DFT results

Formula & Symmetry & Theory & Unit cell volume [Å³] & Number of atoms in the cell & Volume per atom [Å³] \\
\hline
tetragonal SmRu2Si2 & P4/nmm & DFT (r2SCAN) & 169.0 & 10 & 16.90 \\